| formula | symmetry | method | remark | magnetic moment [μB/formula unit] |
|---|---|---|---|---|
| SrSb2Te4 | No. 166 | r2SCAN+rVV10 | - | 0.00 |
| La3Lu2Ga3O12 | No. 230 | r2SCAN meta-GGA | - | 0.00 |
| CaPt4Si2 | Pnma | r2SCAN meta-GGA | - | 0.00 |
| Cs4BaNi3F12 | No. 166 | r2SCAN meta-GGA | another spin order may be lower | 6.0 |
| Sc3Hf6Co8 | No. 10 | r2SCAN meta-GGA | - | 6.50 |
| CrFePtAu | No. 25 | rSCAN | - | 0.00 |
| TmScIn | No. 194 | r2SCAN meta-GGA | 4f moments left out | 0.8 |
| CsV3Br12 | R3c | r2SCAN+U+rVV10 | - | 4.0 |
| CrMoC2 | No. 166 | DFT (PBE) | another spin order may be lower | 1.60 |
| Pb2CoZnSe4 | No. 123 | PBE+U | doubtful; another spin order may be lower | 1.23 |
| maricite NaFePO4 | - | r2SCAN+U | - | 0.00 |
| orthorhombic LaScO3 | Pnma | DFT (PBEsol) | - | 0.00 |